MoNi2Al [P63/mmc] by WC → volume 12.8 Å^3/atom
FeAl2F9 [P-3m1] by r²SCAN+U → volume 12.5 Å^3/atom
TlTi2(PO4)3 [R-3c], at 300 K by r²SCAN → intragrain lattice thermal conductivity along a for a grain size of 100 nm 1.7 W m⁻¹ K⁻¹, lattice thermal conductivity along the b axis within a single 100 nm grain 1.7 W m⁻¹ K⁻¹
Si in place of Ga at the interface of Au(001) on β-Ga2O3(100), 0.71×10¹⁴ per cm² by r²SCAN (remark: an idealized interface; this method failed its lab check on Si and Ge) → segregation energy E_seg from the β-Ga2O3 bulk to the interface -0.13 eV
GaSiAsTe [P3m1] by r²SCAN+rVV10 → volume 26.3 Å^3/atom
orthorhombic GeVO4 [#65] by r²SCAN+U → % change in a per 1% change in cell volume 0.37, percent change in lattice parameter b per 1% change in volume 0.38, per cent change in c-axis length for a unit-cell volume change of 1 per cent 0.25
tetragonal Ti4CrAl3 [#123] by r²SCAN → Ti 3d contribution to N(E_F) in states per eV per Ti atom 0.93, Cr 3d contribution to N(E_F) in states per eV per Cr atom 0.43, Al 3p contribution to N(E_F) in states per eV per Al atom 0.13
tetragonal K2NaMnCl6 [#87] by GW (G₀W₀@r²SCAN) (remark: doubtful) → theoretical widest band gap in the vicinity of the Fermi level 2.876 eV
monoclinic RbTl2MoCl8 [#10] by HSE → theoretical smallest direct gap 0.72 eV
In3P2Sb [P3m1], neutral P-on-Sb antisite (site 1 of 2), 48-atom cell, from the pure elements by rev-vdW-DF2 (remark: doubtful: it includes the strain energy of another functional's geometry) → energy of formation -0.52 eV
ScTi3Ag4 [I4mm], on the lattice of Zr3ScAg4 by MACE-MPA-0 (machine-learned potential) → lowest ω_opt(Γ) (< 0 if imaginary) 42.96 cm-1
Pd(111) on Sr-ended SrMoO3(001) (cubic perovskite structure) by r²SCAN+rVV10 → work of interfacial separation per unit area 1.76 J m⁻², work of adhesion (capped at twice the metal surface energy) 1.76 J m⁻², Young contact angle θ_Y 94 degrees, interfacial spacing d 2.75 Å